Computed values

Fe2P-type Pd$_2$Ge / HSE06+SOC / S$_{undoped}$(300 K) 3 uV/K / S$_{undoped}$(600 K) 5 uV/K / S$_{undoped}$(900 K) 8 uV/K
CuInTeS [R3m] / r2SCAN+SOC (remark: The undoped crystal's own electrons and holes change the coefficient by 10 μV/K or more up to 10²¹ per cm³ at 300 K, up to 10²¹ at 600 K and up to 10²¹ at 900 K, and the second set's often at heavier doping and lower temperature too. Those values, of which some even have their sign reversed, hang on the overlap, and on giving electrons and holes the same relaxation time. r2SCAN can close a real gap. HSE06 gives these bands no gap) / S$_{undoped}$(300 K) -13 uV/K / S$_{undoped}$(600 K) -30 uV/K / S$_{undoped}$(900 K) -37 uV/K